DFT results

| compound | space group | method | remark | result |
|---|---|---|---|---|
| Hf₄Fe | I4/m | PBEsol | - | unit-cell volume 188.1 Å³; number of formula units Z 2; volume per atom 18.81 Å³ |
| Zr12Al8N3 | R32 | r2SCAN | - | cell volume (hexagonal axes, 69 atoms) 1213 Å³ |
| Sc₂ZnGeO₆ | R3̄ | HSE06 | - | cell volume V (hexagonal axes, 30 atoms) 324.2 Å³; volume per atom 10.81 Å³ |
| Ge₂Si | Fm3̄m | PBEsol | - | cell volume V (12 atoms) 229.2 Å³ |
| SrNi₂(AsO₄)₂ | I4₁cd | r2SCAN+U | - | volume of the conventional unit cell 1217 Å³; number of atoms in the cell 104 |
| La₂PdGe₃ | Fmmm | r2SCAN | - | volume of the unit cell (Z = 8) 1116 Å³ |
| Pd2AsP3 | P1 | PBEsol | - | conventional cell volume 103.4 Å³; number of formula units Z 1; volume per atom 17.23 Å³ |
| cubic cobalt diselenide | Pa3̄ | PBEsol | - | cell volume (12 atoms) 188.2 Å³ |
| YInBr₆ | C2 | r2SCAN+rVV10 | - | unit cell volume (16 atoms) 521.3 Å³; volume per atom 32.58 Å³ |
| AuCNS | R3m | PET-MAD-S 1.6 (machine-learned potential) | - | cell volume V (hexagonal axes, Z = 3) 256.5 Å³ |
| SnGeO₄ | Cmmm | optB88-vdW | - | unit cell volume (12 atoms) 132.5 Å³ |
| LaAg4Cd7 | I41/a | r2SCAN | - | unit cell volume (Z = 4) 1023 Å³; volume per atom 21.31 Å³ |
| zinc-blende indium monoantimonide | F4̄3m | PET-OMat-S (machine-learned potential) | - | unit cell volume 292.0 Å³; number of atoms in the cell 8; volume per atom 36.50 Å³ |
| CaTi2O4-type magnesium aluminium oxide | - | rigid-ion Morse (force field) | - | unit cell volume (28 atoms) 238.2 Å³; volume per atom 8.507 Å³ |
| FeRuP | P6̄2m | r2SCAN | - | volume of the conventional unit cell 115.0 Å³; number of atoms in the cell 9 |
| potassium lutetium sulfide | R3̄m | PBE | - | volume of the unit cell (hexagonal axes) 302.1 Å³; number of formula units Z 3 |
| Rb₃LaAc₂O₆ | C2/m | r2SCAN | - | cell volume (24 atoms) 500.4 Å³ |
| Y₄Rh₂Co₂BC | I4/mmm | HSE06 | doubtful | conventional cell volume (20 atoms) 360.1 Å³ |
| SnSi₂O₆ | C222 | PET-OMAD-S+D3(BJ) (machine-learned potential) | - | unit-cell volume (18 atoms) 287.9 Å³ |
| ScGaIn₂O₆ | R3 | SevenNet-l3i5 (machine-learned potential) | - | volume of the conventional unit cell (hexagonal axes, Z = 3) 363.3 Å³ |
| LiCa2VN3 | C2/m | r2SCAN+rVV10 | - | unit cell volume 360.9 Å³; number of formula units Z 4 |
| Gd₃HgC | Pm3̄m | r2SCAN | - | volume of the conventional unit cell (Z = 1) 121.2 Å³ |
| TiMo₇ | P4/mmm | EAM (force field) | - | unit cell volume 126.4 Å³; number of formula units Z 1 |
| Fe₂Ga₃ | P3̄m1 | r2SCAN | - | conventional cell volume (Z = 1) 73.50 Å³ |